Computed values

When hexagonal ordered Ba0.5Sr0.5Pt4B [No. 191] is calculated with r²SCAN, the mean atoms-in-molecules (AIM) charge on Ba is 1.30 e, the mean atoms-in-molecules (AIM) charge on Sr is 1.48 e, the mean atoms-in-molecules (AIM) charge on Pt is -0.42 e and the mean atoms-in-molecules (AIM) charge on B is 0.30 e.
We ran r²SCAN+rVV10 on hexagonal K3Cs3Te2Se4 [No. 189] and found that its mean atoms-in-molecules (AIM) charge on Cs is 0.76 e, its mean atoms-in-molecules (AIM) charge on K is 0.81 e, its mean atoms-in-molecules (AIM) charge on Te is -0.77 e and its mean atoms-in-molecules (AIM) charge on Se is -0.79 e.
When C17H15BrN2O2 [P-1] is calculated with r²SCAN+rVV10, the mean atoms-in-molecules (AIM) charge on C is 0.24 e, the mean atoms-in-molecules (AIM) charge on H is 0.06 e, the mean atoms-in-molecules (AIM) charge on O is -1.16 e, the mean atoms-in-molecules (AIM) charge on N is -1.32 e and the mean atoms-in-molecules (AIM) charge on Br is -0.06 e.
When orthorhombic LaMn4Si2 (lanthanum manganese silicide) [No. 65] is calculated with r²SCAN, the mean atoms-in-molecules (AIM) charge on La is 1.44 e, the mean atoms-in-molecules (AIM) charge on Mn is 0.20 e and the mean atoms-in-molecules (AIM) charge on Si is -1.12 e.
When triclinic C24H18Cl2N2PdS2 [No. 2] is calculated with r²SCAN+rVV10, the mean atoms-in-molecules (AIM) charge on N is -1.33 e, the mean atoms-in-molecules (AIM) charge on H is 0.11 e, the mean atoms-in-molecules (AIM) charge on Pd is 0.47 e, the mean atoms-in-molecules (AIM) charge on C is 0.04 e, the mean atoms-in-molecules (AIM) charge on S is 0.22 e and the mean atoms-in-molecules (AIM) charge on Cl is -0.58 e.
We ran r²SCAN on tetragonal LuCmV2O8 [No. 119] and found that its mean atoms-in-molecules (AIM) charge on Lu is 2.30 e, its average Bader charge of Cm is 2.22 e, its mean atoms-in-molecules (AIM) charge on V is 2.26 e and its mean atoms-in-molecules (AIM) charge on O is -1.13 e.
We ran r²SCAN on tetragonal intermetallic V7Ir [No. 139] and found that its mean atoms-in-molecules (AIM) charge on V is 0.33 e and its mean atoms-in-molecules (AIM) charge on Ir is -2.29 e.
We ran r²SCAN on rhombohedral intermetallic Pt2Cu3 [No. 166] and found that its mean atoms-in-molecules (AIM) charge on Pt is -0.33 e and its mean atoms-in-molecules (AIM) charge on Cu is 0.22 e.